Calculated properties

HSEsol gives triclinic LiTiHF6 (#2) a magnetic moment per atom of 0.00 μ_B/atom.